First-principles data

| Compound | Symmetry | Functional | Formation energy [eV per atom] | measured |
|---|---|---|---|---|
| Sn2GaZnBa | I-4m2 | PET-MAD-S 1.6 (machine-learned potential) | -0.44 | - |
| NiCd6 | R-3 | SevenNet-l3i5 (machine-learned potential) | 0.03 | - |
| MgAgTe2 | Amm2 | GGA-PBEsol | -0.37 | - |
| AlLa5Se4 | I4/m | r²SCAN+rVV10 | -1.88 | - |
| InMg2NaF8 | Cmmm | r2SCAN meta-GGA | -3.34 | - |
| Bi2HfCa | R-3m | r²SCAN+rVV10 | -0.63 | - |
| SrCoMnN2 | Pmmn | r2SCAN meta-GGA | -0.57 | - |
| alpha-strontium metasilicate | C2/c | r²SCAN0 | -3.32 | formation enthalpy = -390.09 kcal/mol, or -3.3832 eV/atom (298 K) |